First-principles data

[r2SCAN] LiSi2N3 (space group Cmc2_1) (remark: signs depend on the cell's orientation): electronic part of the linear electro-optic coefficient r33 = 0.07 pm/V, electronic part of the linear electro-optic coefficient r42 = -0.14 pm/V, electronic part of the linear electro-optic coefficient r23 = -0.15 pm/V, electronic part of the linear electro-optic coefficient r51 = -0.33 pm/V, electronic part of the linear electro-optic coefficient r13 = -0.33 pm/V
[r²SCAN and r²SCAN+rVV10] Rb3SmP2S8 (space group P21) (remark: signs depend on the cell's orientation): electronic part of the linear electro-optic coefficient r32 = -0.18 pm/V, electronic part of the linear electro-optic coefficient r22 = 0.22 pm/V, electronic part of the linear electro-optic coefficient r52 = 0.16 pm/V, electronic part of the linear electro-optic coefficient r63 = 0.15 pm/V, electronic part of the linear electro-optic coefficient r12 = -0.04 pm/V, electronic part of the linear electro-optic coefficient r61 = -0.03 pm/V
[r²SCAN and r²SCAN+rVV10] SnGaAgSe4 (space group I-4) (remark: signs depend on the cell's orientation): electronic part of the linear electro-optic coefficient r41 = -4.07 pm/V, electronic part of the linear electro-optic coefficient r63 = -4.22 pm/V, electronic part of the linear electro-optic coefficient r13 = 0.82 pm/V, electronic part of the linear electro-optic coefficient r51 = 0.79 pm/V
[r2SCAN] ZnBaB2O5 (space group C2) (remark: signs depend on the cell's orientation): electronic part of the linear electro-optic coefficient r52 = 0.77 pm/V, electronic part of the linear electro-optic coefficient r41 = 0.75 pm/V, electronic part of the linear electro-optic coefficient r63 = 0.69 pm/V, electronic part of the linear electro-optic coefficient r12 = -0.65 pm/V, electronic part of the linear electro-optic coefficient r22 = 0.59 pm/V, electronic part of the linear electro-optic coefficient r61 = -0.65 pm/V
[r²SCAN and r²SCAN+rVV10] AlPSe2S2 (space group P222) (remark: signs depend on the cell's orientation): electronic part of the linear electro-optic coefficient r52 = 0.47 pm/V, electronic part of the linear electro-optic coefficient r41 = 0.44 pm/V, electronic part of the linear electro-optic coefficient r63 = 0.42 pm/V
[r²SCAN and r²SCAN+rVV10] Ag3NbS4 (space group P-43m) (remark: signs depend on the cell's orientation): electronic part of the linear electro-optic coefficient r41 = 0.56 pm/V
[r²SCAN and r²SCAN+rVV10] Al2CuAgTe4 (space group I-42m) (remark: signs depend on the cell's orientation): electronic part of the linear electro-optic coefficient r63 = 2.45 pm/V, electronic part of the linear electro-optic coefficient r41 = 2.33 pm/V
[r²SCAN and r²SCAN+rVV10] Te2SO7 (space group Pmn2_1) (remark: signs depend on the cell's orientation): electronic part of the linear electro-optic coefficient r33 = 1.17 pm/V, electronic part of the linear electro-optic coefficient r51 = 0.81 pm/V, electronic part of the linear electro-optic coefficient r13 = 0.80 pm/V, electronic part of the linear electro-optic coefficient r23 = -0.27 pm/V, electronic part of the linear electro-optic coefficient r42 = -0.26 pm/V
[r2SCAN] melilite-type ZnBa2Ge2O7 (remark: signs depend on the cell's orientation): electronic part of the linear electro-optic coefficient r41 = 0.03 pm/V, electronic part of the linear electro-optic coefficient r63 = 0.03 pm/V
[r2SCAN] LiSrPO4 (space group P61) (remark: signs depend on the cell's orientation): electronic part of the linear electro-optic coefficient r33 = 0.54 pm/V, electronic part of the linear electro-optic coefficient r51 = -0.14 pm/V, electronic part of the linear electro-optic coefficient r13 = -0.14 pm/V, electronic part of the linear electro-optic coefficient r41 = 0.00 pm/V
[r2SCAN] VTa9O25 (space group I-4) (remark: signs depend on the cell's orientation): electronic part of the linear electro-optic coefficient r51 = 0.05 pm/V, electronic part of the linear electro-optic coefficient r63 = 0.21 pm/V, electronic part of the linear electro-optic coefficient r13 = 0.05 pm/V, electronic part of the linear electro-optic coefficient r41 = 0.23 pm/V
[r2SCAN] RuNiZr2Sb2 (space group I-42d) (remark: signs depend on the cell's orientation): electronic part of the linear electro-optic coefficient r63 = -0.54 pm/V, electronic part of the linear electro-optic coefficient r41 = -0.54 pm/V